| Formula | Symmetry | Case | Theory | Result |
|---|---|---|---|---|
| SrMgZn2In2 | P-3m1 | - | r2SCAN | interband part of Im ε(ω) at a photon energy of 3 eV 11; interband part of Im ε(ω) at a photon energy of 5 eV 4.4 |
| BiFeO(AsO4) | P-1 | - | r2SCAN+U | E_hull 12 meV per atom; crystallographic density Dx 6.43 g/cm^3; spin-orbit-corrected formation energy per atom -1.484 eV/atom |
| Cu4FeSe4 | I-42m | - | r2SCAN | Cu 3d PDOS at EF (states/eV/Cu atom) 0.23; Fe 3d PDOS at EF (states/eV/Fe atom) 0.11; Se 4p PDOS at EF (states/eV/Se atom) 0.37 |
| CoSCl | C2/m | - | r2SCAN+rVV10 | crystallographic density Dx 3.994 g/cm^3; nearest-neighbor distance averaged over all atoms 2.239 angstrom; length of lattice vector a 12.42 angstrom; lattice parameter b 3.234 angstrom; c-axis length 5.839 angstrom; lattice angle β of the conventional cell 116.3 deg |
| Au2InSn | R3m | - | TM | E_form -0.04 eV/atom |
| EuMgZnAl | F-43m | at 1.5 GPa | LDA+U | minimum optical phonon frequency ω_min at the Γ point (imaginary modes negative) 121.9 cm⁻¹ |
| Y2Se3 (yttrium(III) selenide) | Fddd | at a temperature of 600 K | r2SCAN+rVV10 | upper cut-off frequency enclosing 50% of the integrated spectral thermal conductivity κ(ω) for 100 nm grains 44 cm⁻¹; upper cut-off frequency enclosing 90% of the integrated spectral thermal conductivity κ(ω) for 100 nm grains 114 cm⁻¹ |
| Ca2Mg2GeSi | P4mm | at a temperature of 300 K | r2SCAN | κL ∥ a (within one 100 nm grain) 3.7 W/(m K); lattice thermal conductivity along the b axis within a single 100 nm grain 3.7 W/(m K); lattice thermal conductivity along the c axis within a single 100 nm grain 2.6 W/(m K) |
| Sr6NiIr | C2/m | - | r2SCAN+rVV10 | elastic stiffness C11 40.5 GPa; elastic stiffness C12 8.3 GPa; elastic stiffness C13 13.4 GPa; elastic stiffness C22 26.0 GPa; elastic stiffness C23 8.7 GPa; elastic stiffness C33 37.5 GPa |
| C9H16ClNO5 | P-1 | - | HSE06 | theoretical lowest direct bandgap 4.75 eV; theoretical SOC-corrected band gap 4.75 eV |
| Co4Ni5 | I4/mmm | - | r2SCAN | E_form -0.01 eV/atom |
| Ca2Rh5InAs2 | P4/mbm | - | r2SCAN | Vzz(Ca) -1.40 ×10²¹ V/m²; EFG asymmetry (Ca) 0.57; magnitude of e²qQ/h at the Ca site 1.38 MHz; highest ν_NQR(Ca) 0.286 MHz; Vzz(In) 1.78 ×10²¹ V/m²; EFG asymmetry (In) 0.00 |
| Sc2PdGe3 | Cm | - | r2SCAN | interband part of Im ε(ω) at a photon energy of 3 eV 16; interband part of Im ε(ω) at a photon energy of 5 eV 9.4 |
| BaLaNi2Bi2 | P-3m1 | - | revTPSS | density of states within about 0.2 eV of the Fermi energy 0.769 states/eV per atom |
| RhPd2Pt2 | C2/m | on the lattice of RhNi2Pt2 | PBEsol+DMFT | maximum PM-phase persistent d-shell moment 0.224 μB; maximum instantaneous local moment of a d shell 1.260 μB; m*/m_band 1.127 |
| TiPt5Zn2 | I4/mmm | - | r2SCAN | elastic stiffness C11 316 GPa; elastic stiffness C12 172 GPa; elastic stiffness C13 188 GPa; elastic stiffness C33 276 GPa; elastic stiffness C44 105 GPa; elastic stiffness C66 130 GPa |